| crystal | symmetry | case | experimental value | method | remark | computed bandgap energy [eV] |
|---|---|---|---|---|---|---|
| CaV0.75Al1.25O4 | Pnma | random alloy | - | HSE06 | - | 3.00 |
| Na4NiO3 | P2_1/c, No. 14 | - | - | r2SCAN+U | - | 1.49 |
| LiIn5Se4S4 | P-42m, No. 111 | - | - | r2SCAN+rVV10 | - | 1.57 |
| ScIr2O6 | P-31m, No. 162 | - | - | r2SCAN | - | 0.00 |
| Ho2TeSe2 | Fddd, No. 70 | - | - | HSE06 | 4f levels left out | 1.33 |
| Au3BiS4 | I-42m, No. 121 | - | - | PBEsol+D3 | - | 0.00 |
| In2Al5As6Sb | R3m, No. 160 | - | - | r2SCAN | doubtful: the gap is so narrow that the bands may be crossed or inverted | 0.14 |
| AgCuOTe | P4/nmm, No. 129 | - | - | HSE06 | - | 0.00 |
| Sc2InAlN4 | R-3m, No. 166 | +0.75% biaxial strain in the (0001) plane | - | rMS-RPBEl | - | 1.65 |
| YMo2B6 | P6/mmm, No. 191 | on the lattice of YNb2B6 | - | HSE06 | - | 0.00 |
| Hf10Ga6N | P-31m, No. 162 | +0.75% shear strain between [11-20] and [1-100] | - | r2SCAN | - | 0.00 |
| RbLiOs2O8 | C2/m, No. 12 | - | - | HSE06 | - | 1.73 |
| CrMnFe | P3m1, No. 156 | - | - | r2SCAN | - | 0.00 |
| FeCoAs | P-62m, No. 189 | - | - | HSE06 | - | 0.00 |
| K2ZnCr4O14·2H2O | P-1, No. 2 | - | - | HSE06 | - | 4.12 |
| 3c-Fe7Se8 | - | - | - | r2SCAN | - | 0.19 |
| C6H10F6N2Si | P2/c, No. 13 | - | - | DD-r2SCANH | - | 7.81 |
| Tl2HgSiTe4 | I-42m, No. 121 | - | - | HSE06 | - | 0.88 |
| Li2ZnSnSe4 | Pc | - | band gap 1.87 eV (monoclinic) | r2SCAN+rVV10, corrected for spin-orbit coupling | - | 1.96 |
| NiTaSbO6 | P4_2/mnm, No. 136 | random solid solution | - | HSE06 | - | 4.17 |
| BiMg2VO6 | Cmcm, No. 63 | - | - | HSE06 | - | 4.69 |
| Cd4MgZnSe5Te | Cm | - | - | HSE06 | - | 1.65 |
| Ac2AgUS6 | R3, No. 146 | - | - | HSE06 | - | 2.35 |
| SbSBr | C2/m, No. 12 | - | SbSBr (Pnma): optical gap 2.2 eV (approximate, light absorption) | PBEsol+D3(BJ) | - | 1.07 |